First-principles data

At the DFT-r2SCAN level, AgAuRhY (space group Pmmm, no. 47) shows an average Bader charge of Y of 1.73 e, an average Bader charge of Rh of -0.69 e, an average Bader charge of Ag of -0.21 e and an average Bader charge of Au of -0.83 e.
At the r²SCAN+rVV10 level, C10H15NO (space group P21) shows an average Bader charge of H of 0.07 e, an average Bader charge of O of -1.21 e and an average Bader charge of N of -1.06 e.
At the DFT-r2SCAN level, Al2CuO4 (space group Fd-3m, no. 227) shows an average Bader charge of Cu of 1.21 e, an average Bader charge of Al of 2.58 e and an average Bader charge of O of -1.60 e.
According to r²SCAN+rVV10, Br4F6V (space group P2_1/c, no. 14) has an average Bader charge of V of 2.62 e, an average Bader charge of Br of 0.24 e and an average Bader charge of F of -0.60 e.
At the DFT-r2SCAN level, AgBaO8W2 (space group P-1, no. 2) shows an average Bader charge of Ag of 1.06 e, an average Bader charge of Ba of 1.71 e, an average Bader charge of W of 3.07 e and an average Bader charge of O of -1.11 e.
At the DFT-r2SCAN level, InPdRhZr (space group F-43m, no. 216) shows an average Bader charge of Zr of 1.71 e, an average Bader charge of Rh of -1.16 e, an average Bader charge of Pd of -0.92 e and an average Bader charge of In of 0.36 e.
According to DFT-r2SCAN, InAlS3 (space group P61) has an average Bader charge of In of 1.42 e, an average Bader charge of Al of 2.35 e and an average Bader charge of S of -1.25 e.
According to DFT-r2SCAN, Hg4Li5Pb (space group P4/mmm, no. 123) has an average Bader charge of Li of 0.87 e, an average Bader charge of Hg of -0.89 e and an average Bader charge of Pb of -0.77 e.
At the r²SCAN+U level, Ca3CoMnO6 (space group C2/c, no. 15) shows an average Bader charge of Ca of 1.58 e, an average Bader charge of Co of 1.29 e, an average Bader charge of Mn of 1.94 e and an average Bader charge of O of -1.33 e.
According to DFT-r2SCAN, CuMg30AlO32 (space group P4/mmm) has an average Bader charge of Cu of 0.63 e, an average Bader charge of Mg of 1.74 e, an average Bader charge of Al of 2.57 e and an average Bader charge of O of -1.73 e.
At the r²SCAN+rVV10 level, BBr2H2N (space group Cmc2_1, no. 36) shows an average Bader charge of B of 1.95 e, an average Bader charge of N of -1.68 e, an average Bader charge of H of 0.45 e and an average Bader charge of Br of -0.59 e.
According to r²SCAN+rVV10, Ga2HgSSe3 (space group P1, no. 1) has an average Bader charge of Hg of 0.46 e, an average Bader charge of Ga of 1.13 e, an average Bader charge of Se of -0.64 e and an average Bader charge of S of -0.82 e.